{"formula": "TiInSb", "sg": "P4/nmm, tetragonal", "xc": "OFR2", "volume of the conventional unit cell (6 atoms) [Å³]": 128.2}
{"formula": "ZrTi3O8", "sg": "I-42m", "xc": "DFT-PBEsol", "volume of the conventional unit cell (24 atoms) [Å³]": 242.8, "volume per atom [Å³]": 10.12}